AgPt3O6 (space group Cmmm); r²SCAN; energy above hull 0.0 meV/atom; cohesive energy 4.28 eV/atom; states at Fermi level 0.23 per eV per atom; unenhanced Sommerfeld coefficient 5.4 mJ/(mol K²); density 11.21 g/cm³; formation energy with spin-orbit coupling -0.594 eV/atom